crystal & symmetry & functional & result \\
\hline
hexagonal Mn3C & P6322, hexagonal & r2SCAN & average net Bader charge per Mn atom 0.55 e; average net Bader charge per C atom -1.64 e \\
triclinic KC4N3 & P-1, triclinic & r2SCAN & average net Bader charge per K atom 0.89 e; average net Bader charge per C atom 0.80 e; average net Bader charge per N atom -1.36 e \\
tetragonal LaY5Al4 & P4/mmm, tetragonal & r2SCAN & average net Bader charge per La atom -0.18 e; average net Bader charge per Y atom 1.20 e; average net Bader charge per Al atom -1.46 e \\
monoclinic Y2Pt5B & Cm, monoclinic & r2SCAN & average net Bader charge per Y atom 1.86 e; average net Bader charge per Pt atom -0.84 e; average net Bader charge per B atom 0.46 e \\
EuGe2O5 & C2/c & r2SCAN & average net Bader charge per Eu atom 1.72 e; average net Bader charge per Ge atom 2.46 e; average net Bader charge per O atom -1.33 e \\
Ho(NO3)3 & P21/c & r2SCAN+rVV10 & average net Bader charge per Ho atom 2.30 e; average net Bader charge per N atom 0.90 e; average net Bader charge per O atom -0.56 e \\
Sr5Br8Cl2 & P4/n & r2SCAN+rVV10 & average net Bader charge per Sr atom 1.61 e; average net Bader charge per Br atom -0.80 e; average net Bader charge per Cl atom -0.83 e \\
Ba2Pt4InGe3 & P-4m2 & r2SCAN & average net Bader charge per Ba atom 1.30 e; average net Bader charge per Pt atom -1.00 e; average net Bader charge per In atom 0.61 e; average net Bader charge per Ge atom 0.26 e \\
tetragonal Mg5Zn4Al4 & I4/m, tetragonal & r2SCAN & average net Bader charge per Mg atom 1.48 e; average net Bader charge per Zn atom -2.14 e; average net Bader charge per Al atom 0.29 e \\
tetragonal Pt5AlSn & P4/mmm, tetragonal & r2SCAN & average net Bader charge per Pt atom -0.64 e; average net Bader charge per Al atom 2.21 e; average net Bader charge per Sn atom 1.01 e \\
monoclinic Sr2ZnSi & P21/m, monoclinic & r2SCAN & average net Bader charge per Sr atom 1.30 e; average net Bader charge per Zn atom -0.86 e; average net Bader charge per Si atom -1.74 e \\
rhombohedral Zr2BiP & R3m, rhombohedral & r2SCAN & average net Bader charge per Zr atom 1.53 e; average net Bader charge per Bi atom -1.12 e; average net Bader charge per P atom -1.94 e \\
monoclinic LaMnO4 & P21/c, monoclinic & r2SCAN+U & average net Bader charge per La atom 2.27 e; average net Bader charge per Mn atom 1.98 e; average net Bader charge per O atom -1.06 e \\
tetragonal Cu2BeGeSe4 & I-42m, tetragonal & r2SCAN & average net Bader charge per Cu atom 0.42 e; average net Bader charge per Be atom 1.63 e; average net Bader charge per Ge atom 0.97 e; average net Bader charge per Se atom -0.86 e \\
cobalt blue (CoAl2O4) & - & r2SCAN+U & average net Bader charge per Co atom 1.36 e; average net Bader charge per Al atom 2.58 e; average net Bader charge per O atom -1.63 e \\
orthorhombic Mg2CoRuP2 & Ibam, orthorhombic & r2SCAN & average net Bader charge per Mg atom 1.62 e; average net Bader charge per Co atom -0.11 e; average net Bader charge per Ru atom -0.54 e; average net Bader charge per P atom -1.29 e \\
orthorhombic TiW & Pmma, orthorhombic & r2SCAN & average net Bader charge per Ti atom 1.01 e; average net Bader charge per W atom -1.01 e \\
monoclinic Li2V6O15 & C2/m, monoclinic & r2SCAN+U & average net Bader charge per Li atom 0.93 e; average net Bader charge per V atom 2.29 e; average net Bader charge per O atom -1.04 e \\
tetragonal Y2MgSe3 & I4/mmm, tetragonal & r2SCAN & average net Bader charge per Y atom 1.66 e; average net Bader charge per Mg atom 1.68 e; average net Bader charge per Se atom -1.67 e \\
tetragonal MgMnInO4 & P4122, tetragonal & r2SCAN+U & average net Bader charge per Mg atom 1.75 e; average net Bader charge per Mn atom 1.84 e; average net Bader charge per In atom 1.86 e; average net Bader charge per O atom -1.36 e \\
triclinic C30H32N2O2S2Si2 & P-1, triclinic & r2SCAN+rVV10 & average net Bader charge per N atom -1.26 e; average net Bader charge per Si atom 2.96 e; average net Bader charge per C atom -0.10 e; average net Bader charge per O atom -1.16 e; average net Bader charge per S atom 0.32 e \\
monoclinic K5TcO6 & C2/m, monoclinic & r2SCAN & average net Bader charge per K atom 0.83 e; average net Bader charge per Tc atom 2.70 e; average net Bader charge per O atom -1.14 e \\
Fr3Pb2F7 & I4/mmm & r2SCAN & average net Bader charge per Fr atom 0.92 e; average net Bader charge per Pb atom 1.57 e; average net Bader charge per F atom -0.84 e \\
triclinic Np2I8Br & P1, triclinic & r2SCAN+rVV10 & average net Bader charge per Np atom 1.92 e; average net Bader charge per I atom -0.40 e; average net Bader charge per Br atom -0.63 e \\